Simulation summary

NiS2 (nickel disulfide) (space group Pnnm), using the NiSe2 cell parameters / r2SCAN / lowest zone-center optical phonon frequency (negative if imaginary): 53.82 cm⁻¹
MoLi2NaF6 (space group R-3), +3% strain applied along the [0001] axis / MACE-MPA-0 (machine-learned potential) / lowest zone-center optical phonon frequency (negative if imaginary): 106.5 cm⁻¹
CuLi5O4 (space group C2/m), (100) plane strained biaxially by -1.5% / HSE06 / lowest zone-center optical phonon frequency (negative if imaginary): 263.1 cm⁻¹
SnNa2TeO6 (space group R3), +2% strain applied along the [0001] axis / r2SCAN / lowest zone-center optical phonon frequency (negative if imaginary): 142.9 cm⁻¹ / mean electronic dielectric constant ε∞: 3.062 / polarization-averaged long-wavelength refractive index: 1.750 / ne − no: -0.196
MgLu3O (space group Pm-3m) / PBEsol / lowest zone-center optical phonon frequency (negative if imaginary): 99.63 cm⁻¹ / EPC constant λ: 0.312 / average distance an electron travels between collisions at 300 K: 7.363 nm
Be4SeTe3 (space group P-4m2), at 4 GPa / LDA / lowest zone-center optical phonon frequency (negative if imaginary): 77.96 cm⁻¹
CuAg (space group P4/mmm) / AM05 / lowest zone-center optical phonon frequency (negative if imaginary): 151.5 cm⁻¹
purple plague (AuAl2), (111) in-plane biaxial strain of -1.5%, no out-of-plane cell relaxation / PBEsol / lowest zone-center optical phonon frequency (negative if imaginary): 243.3 cm⁻¹
HfZrSe2Te2 (space group Pm) / rVV10 / lowest zone-center optical phonon frequency (negative if imaginary): 54.28 cm⁻¹
Bi2Se2Te (space group Immm) / PBEsol / lowest zone-center optical phonon frequency (negative if imaginary): -28.20 cm⁻¹
TaNi (space group P4/mmm) / HSE06 / lowest zone-center optical phonon frequency (negative if imaginary): 168.8 cm⁻¹
Ni2PtMn (space group P4/mmm) / PBEsol / lowest zone-center optical phonon frequency (negative if imaginary): 161.8 cm⁻¹